First-principles data

DFT-r2SCAN predicts that a self-trapped electron polaron in Bi2S6O21 in No. 2 has a hopping barrier of 1.50 eV.